Calculated properties

1. K3In4Br8 [C2/m]: r2SCAN+rVV10 shifted to the HSE06 gap calculated absorption onset relative to the band gap 0.08 eV, threshold energy for direct absorption of 10 per micrometer 0.95 eV, direct contribution to the absorption coefficient at 589 nm 0.76 per μm, ideal solar cell efficiency for a 0.5 μm thick absorber with direct absorption only 7.7 %
2. Zr6CI14 [Cmce]: r2SCAN+rVV10 shifted to the HSE06 gap calculated absorption onset relative to the band gap 0.18 eV, threshold energy for direct absorption of 10 per micrometer 1.67 eV, direct contribution to the absorption coefficient at 589 nm 12 per μm, ideal solar cell efficiency for a 0.5 μm thick absorber with direct absorption only 25.7 %
3. Ba4Ag4Si2Te9 [Pbam]: r2SCAN+rVV10 shifted to the HSE06 gap calculated absorption onset relative to the band gap 0.66 eV, threshold energy for direct absorption of 10 per micrometer 2.18 eV, direct contribution to the absorption coefficient at 589 nm 8.1 per μm, ideal solar cell efficiency for a 0.5 μm thick absorber with direct absorption only 15.2 %
4. K3Sm3ThSe8 [R-3m]: r2SCAN+rVV10 shifted to the HSE06 gap (remark: 4f levels left out) calculated absorption onset relative to the band gap 0.42 eV, threshold energy for direct absorption of 10 per micrometer 3.37 eV, direct contribution to the absorption coefficient at 589 nm 0.00 per μm, ideal solar cell efficiency for a 0.5 μm thick absorber with direct absorption only 2.9 %
5. Ba3NbAs3O [Pnma]: r2SCAN+rVV10 shifted to the HSE06 gap calculated absorption onset relative to the band gap 0.18 eV, threshold energy for direct absorption of 10 per micrometer 1.99 eV, direct contribution to the absorption coefficient at 589 nm 18 per μm, ideal solar cell efficiency for a 0.5 μm thick absorber with direct absorption only 24.9 %
6. Bi3GaS6 [Cmc21]: r2SCAN shifted to the HSE06 gap + SOC calculated absorption onset relative to the band gap 0.07 eV, threshold energy for direct absorption of 10 per micrometer 1.96 eV, direct contribution to the absorption coefficient at 589 nm 17 per μm, ideal solar cell efficiency for a 0.5 μm thick absorber with direct absorption only 27.9 %
7. CsPbSeF [R-3m]: r2SCAN+rVV10 shifted to the HSE06 gap calculated absorption onset relative to the band gap 0.37 eV, threshold energy for direct absorption of 10 per micrometer 2.60 eV, direct contribution to the absorption coefficient at 589 nm 0.00 per μm, ideal solar cell efficiency for a 0.5 μm thick absorber with direct absorption only 9.3 %
8. TiV3O8 [Cc]: r2SCAN+U shifted to the HSE06 gap calculated absorption onset relative to the band gap 0.44 eV, threshold energy for direct absorption of 10 per micrometer 2.40 eV, direct contribution to the absorption coefficient at 589 nm 0.00 per μm, ideal solar cell efficiency for a 0.5 μm thick absorber with direct absorption only 12.0 %
9. Cs2PtI4Br2 [I4/mmm]: r2SCAN+rVV10 shifted to the HSE06 gap calculated absorption onset relative to the band gap 0.81 eV, threshold energy for direct absorption of 10 per micrometer 2.30 eV, direct contribution to the absorption coefficient at 589 nm 4.9 per μm, ideal solar cell efficiency for a 0.5 μm thick absorber with direct absorption only 12.2 %
10. SrCu2S2 [I4/mmm]: r2SCAN shifted to the HSE06 gap calculated absorption onset relative to the band gap 0.06 eV, threshold energy for direct absorption of 10 per micrometer 2.77 eV, direct contribution to the absorption coefficient at 589 nm 0.00 per μm, ideal solar cell efficiency for a 0.5 μm thick absorber with direct absorption only 18.0 %
11. BaMgGe [P63/mmc]: r2SCAN shifted to the HSE06 gap + SOC calculated absorption onset relative to the band gap 0.26 eV, threshold energy for direct absorption of 10 per micrometer 1.01 eV, direct contribution to the absorption coefficient at 589 nm 50 per μm, ideal solar cell efficiency for a 0.5 μm thick absorber with direct absorption only 1.3 %
12. SrGaSbO [P63mc]: r2SCAN shifted to the HSE06 gap calculated absorption onset relative to the band gap 0.39 eV, direct contribution to the absorption coefficient at 589 nm 3.3 per μm, ideal solar cell efficiency for a 0.5 μm thick absorber with direct absorption only 16.8 %
13. IrPSe [Pmn21]: r2SCAN shifted to the HSE06 gap calculated absorption onset relative to the band gap 0.66 eV, threshold energy for direct absorption of 10 per micrometer 2.54 eV, direct contribution to the absorption coefficient at 589 nm 0.00 per μm, ideal solar cell efficiency for a 0.5 μm thick absorber with direct absorption only 11.7 %
14. BiMgSc2O6 [R3]: r2SCAN shifted to the HSE06 gap calculated absorption onset relative to the band gap 0.07 eV, threshold energy for direct absorption of 10 per micrometer 1.34 eV, direct contribution to the absorption coefficient at 589 nm 0.00 per μm, ideal solar cell efficiency for a 0.5 μm thick absorber with direct absorption only 10.7 %
15. Sr2YWO6 [C2/m]: r2SCAN+U shifted to the HSE06 gap calculated absorption onset relative to the band gap 1.55 eV, threshold energy for direct absorption of 10 per micrometer 2.86 eV, direct contribution to the absorption coefficient at 589 nm 0.29 per μm, ideal solar cell efficiency for a 0.5 μm thick absorber with direct absorption only 7.8 %
16. Li6IrO6 [R-3]: r2SCAN shifted to the HSE06 gap calculated absorption onset relative to the band gap 0.05 eV, threshold energy for direct absorption of 10 per micrometer 2.42 eV, direct contribution to the absorption coefficient at 589 nm 0.00 per μm, ideal solar cell efficiency for a 0.5 μm thick absorber with direct absorption only 14.0 %
17. Cs3Sn2GeBr9 [P-3m1]: r2SCAN shifted to the HSE06 gap + SOC calculated absorption onset relative to the band gap 0.00 eV, threshold energy for direct absorption of 10 per micrometer 1.71 eV, direct contribution to the absorption coefficient at 589 nm 16 per μm, ideal solar cell efficiency for a 0.5 μm thick absorber with direct absorption only 11.3 %
18. KNa2RuCl6 [R3]: r2SCAN+rVV10 shifted to the HSE06 gap calculated absorption onset relative to the band gap 0.03 eV, threshold energy for direct absorption of 10 per micrometer 4.50 eV, direct contribution to the absorption coefficient at 589 nm 0.00 per μm, ideal solar cell efficiency for a 0.5 μm thick absorber with direct absorption only 8.4 %
19. C3H8Cl5N2NaO2Os [P-1]: r2SCAN+rVV10 shifted to the HSE06 gap calculated absorption onset relative to the band gap 0.62 eV, threshold energy for direct absorption of 10 per micrometer 2.66 eV, direct contribution to the absorption coefficient at 589 nm 0.00 per μm, ideal solar cell efficiency for a 0.5 μm thick absorber with direct absorption only 9.8 %
20. Mg14FeAlO16 [Pmmm]: r2SCAN+U shifted to the HSE06 gap calculated absorption onset relative to the band gap 3.04 eV, threshold energy for direct absorption of 10 per micrometer 5.94 eV, direct contribution to the absorption coefficient at 589 nm 0.011 per μm, ideal solar cell efficiency for a 0.5 μm thick absorber with direct absorption only 0.6 %
21. CuAt [I4/m]: r2SCAN+rVV10 shifted to the HSE06 gap calculated absorption onset relative to the band gap 0.10 eV, threshold energy for direct absorption of 10 per micrometer 1.92 eV, direct contribution to the absorption coefficient at 589 nm 13 per μm, ideal solar cell efficiency for a 0.5 μm thick absorber with direct absorption only 29.2 %
22. CsCuO [Cmcm]: r2SCAN+rVV10 shifted to the HSE06 gap calculated absorption onset relative to the band gap 0.02 eV, direct contribution to the absorption coefficient at 589 nm 0.00 per μm, ideal solar cell efficiency for a 0.5 μm thick absorber with direct absorption only 18.0 %
23. C14H10FNOS [P-1]: r2SCAN+rVV10 shifted to the HSE06 gap calculated absorption onset relative to the band gap 0.06 eV, threshold energy for direct absorption of 10 per micrometer 3.56 eV, direct contribution to the absorption coefficient at 589 nm 0.00 per μm, ideal solar cell efficiency for a 0.5 μm thick absorber with direct absorption only 1.6 %
24. Li4CePu3S8 [R-3m]: r2SCAN shifted to the HSE06 gap calculated absorption onset relative to the band gap 0.00 eV, threshold energy for direct absorption of 10 per micrometer 2.97 eV, direct contribution to the absorption coefficient at 589 nm 0.00 per μm, ideal solar cell efficiency for a 0.5 μm thick absorber with direct absorption only 13.7 %
25. Li2GaAlTe4 [I-4]: r2SCAN+rVV10 shifted to the HSE06 gap calculated absorption onset relative to the band gap 0.50 eV, threshold energy for direct absorption of 10 per micrometer 3.11 eV, direct contribution to the absorption coefficient at 589 nm 0.00 per μm, ideal solar cell efficiency for a 0.5 μm thick absorber with direct absorption only 3.9 %
26. Ca3Bi2 [R-3c]: r2SCAN+rVV10 shifted to the HSE06 gap calculated absorption onset relative to the band gap 0.16 eV, threshold energy for direct absorption of 10 per micrometer 2.04 eV, direct contribution to the absorption coefficient at 589 nm 13 per μm, ideal solar cell efficiency for a 0.5 μm thick absorber with direct absorption only 27.7 %
27. MgMnAu2O6 [C2/c]: r2SCAN+U shifted to the HSE06 gap calculated absorption onset relative to the band gap 0.08 eV, threshold energy for direct absorption of 10 per micrometer 2.66 eV, direct contribution to the absorption coefficient at 589 nm 0.00 per μm, ideal solar cell efficiency for a 0.5 μm thick absorber with direct absorption only 13.0 %
28. Pb2SeI2 [R-3m]: r2SCAN shifted to the HSE06 gap + SOC calculated absorption onset relative to the band gap 0.11 eV, threshold energy for direct absorption of 10 per micrometer 2.08 eV, direct contribution to the absorption coefficient at 589 nm 12 per μm, ideal solar cell efficiency for a 0.5 μm thick absorber with direct absorption only 29.1 %
29. Li2MoO3 [C2/m]: r2SCAN+U shifted to the HSE06 gap calculated absorption onset relative to the band gap 0.47 eV, threshold energy for direct absorption of 10 per micrometer 3.74 eV, direct contribution to the absorption coefficient at 589 nm 2.8 per μm, ideal solar cell efficiency for a 0.5 μm thick absorber with direct absorption only 14.7 %
30. Tl2U2HfSe6 [C2/m]: r2SCAN+rVV10 shifted to the HSE06 gap calculated absorption onset relative to the band gap 0.15 eV, threshold energy for direct absorption of 10 per micrometer 0.89 eV, ideal solar cell efficiency for a 0.5 μm thick absorber with direct absorption only 19.4 %
31. Ba2Mg2GeSi [P-6m2]: r2SCAN shifted to the HSE06 gap calculated absorption onset relative to the band gap 0.25 eV, threshold energy for direct absorption of 10 per micrometer 0.99 eV, direct contribution to the absorption coefficient at 589 nm 47 per μm, ideal solar cell efficiency for a 0.5 μm thick absorber with direct absorption only 3.4 %
32. K2HgNp3O12 [C2/m]: r2SCAN shifted to the HSE06 gap calculated absorption onset relative to the band gap 0.80 eV, threshold energy for direct absorption of 10 per micrometer 3.76 eV, direct contribution to the absorption coefficient at 589 nm 0.00 per μm, ideal solar cell efficiency for a 0.5 μm thick absorber with direct absorption only 2.5 %